We ran HSE06 on Mn2AuBr8 (space group C2/m) and found that its theoretical single-spin-channel band gap is 1.98 eV.
We ran HSE06 on BaCuMnSe3 (space group P21/m) and found that its theoretical single-spin-channel band gap is 1.86 eV.
We ran HSE06 on Am6VO12 (space group R-3) and found that its theoretical single-spin-channel band gap is 4.01 eV.
We ran HSE06 on MnPu2N2Te2 (space group C2/m) and found that its theoretical single-spin-channel band gap is 1.79 eV.